Computed values

Sr6CGeO2 in Imm2 was studied in BLYP+D3(BJ), where its cell volume (20 atoms) equals 471.9 Å³ and its volume per atom equals 23.60 Å³.
CdVO3Cl in Pnma was studied in r2SCAN, where its unit cell volume (24 atoms) equals 395.8 Å³.
Within r2SCAN, Zn2BeO3 in Cmc2_1 is found to have a cell volume (24 atoms) of 236.2 Å³ and a volume per atom of 9.840 Å³.
ordered Si1.5Ge0.5C in I-4m2 was studied in MACE-MPA-0 (machine-learned potential), where its unit cell volume equals 159.7 Å³ and its number of atoms in the cell equals 12.